Calculated properties

CdAl₄As₄S (R3m) by r2SCAN with spin–orbit coupling => 900 K intrinsic carrier concentration 6.8e+14 cm⁻³
filled skutterudite CeFe₄P₁₂ by r2SCAN with spin–orbit coupling (remark: The undoped crystal's own electrons and holes change the coefficient by 10 μV/K or more up to 10¹⁹ per cm³ at 600 K and up to 10²⁰ at 900 K, and the second set's often at heavier doping and lower temperature too. Those values hang on the gap, and on giving electrons and holes the same relaxation time. r2SCAN usually makes a gap too narrow) => 300 K intrinsic carrier concentration 2.4e+16 cm⁻³, 600 K intrinsic carrier concentration 7.1e+18 cm⁻³, 900 K intrinsic carrier concentration 6.1e+19 cm⁻³
YPtAs (P6₃/mmc) by r2SCAN with spin–orbit coupling (remark: The undoped crystal's own electrons and holes change the coefficient by 10 μV/K or more up to 10²¹ per cm³ at 300 K, up to 10²¹ at 600 K and up to 10²¹ at 900 K, and the second set's often at heavier doping and lower temperature too. Those values, of which some even have their sign reversed, hang on the overlap, and on giving electrons and holes the same relaxation time. r2SCAN can close a real gap) => 300 K intrinsic carrier concentration 1.6e+21 cm⁻³, 600 K intrinsic carrier concentration 1.6e+21 cm⁻³, 900 K intrinsic carrier concentration 1.7e+21 cm⁻³
BaLaAuTe2S (Cmcm) by r2SCAN with spin–orbit coupling (remark: The undoped crystal's own electrons and holes change the coefficient by 10 μV/K or more up to 10¹⁸ per cm³ at 900 K, and the second set's often at heavier doping and lower temperature too. Those values hang on the gap, and on giving electrons and holes the same relaxation time. r2SCAN usually makes a gap too narrow) => 600 K intrinsic carrier concentration 1.9e+15 cm⁻³, 900 K intrinsic carrier concentration 1.3e+17 cm⁻³
CaGaSn (P6₃/mmc) by r2SCAN with spin–orbit coupling (remark: The undoped crystal's own electrons and holes change the coefficient by 10 μV/K or more up to 10²⁰ per cm³ at 300 K, up to 10²⁰ at 600 K and up to 10²¹ at 900 K, and the second set's often at heavier doping and lower temperature too. Those values, of which some even have their sign reversed, hang on the overlap, and on giving electrons and holes the same relaxation time. r2SCAN can close a real gap. HSE06 gives these bands no gap) => 300 K intrinsic carrier concentration 3.5e+20 cm⁻³, 600 K intrinsic carrier concentration 3.8e+20 cm⁻³, 900 K intrinsic carrier concentration 4.2e+20 cm⁻³
HoRh₃C (Pm3̄m) by r2SCAN with spin–orbit coupling (remark: The undoped crystal's own electrons and holes change the coefficient by 10 μV/K or more up to 10²⁰ per cm³ at 300 K, up to 10²¹ at 600 K and up to 10²¹ at 900 K, and the second set's often at heavier doping and lower temperature too. Those values, of which some even have their sign reversed, hang on the overlap, and on giving electrons and holes the same relaxation time. r2SCAN can close a real gap. In the DFT code and without spin-orbit coupling, HSE06 gives these bands no gap) => 300 K intrinsic carrier concentration 6.1e+20 cm⁻³, 600 K intrinsic carrier concentration 6.5e+20 cm⁻³, 900 K intrinsic carrier concentration 8e+20 cm⁻³
WMoSeS₃ (P3m1) by r2SCAN with spin–orbit coupling (remark: The undoped crystal's own electrons and holes change the coefficient by 10 μV/K or more up to 10¹⁹ per cm³ at 900 K, and the second set's often at heavier doping and lower temperature too. Those values hang on the gap, and on giving electrons and holes the same relaxation time. r2SCAN usually makes a gap too narrow. HSE06 gives these bands a gap of 1.08 eV) => 600 K intrinsic carrier concentration 4e+16 cm⁻³, 900 K intrinsic carrier concentration 9.2e+17 cm⁻³
chalcopyrite copper aluminium diselenide by r2SCAN with spin–orbit coupling => 900 K intrinsic carrier concentration 4e+15 cm⁻³
Cu₂MoSe₄ (I4̄2m) by HSE06 with spin–orbit coupling => 900 K intrinsic carrier concentration 2.7e+16 cm⁻³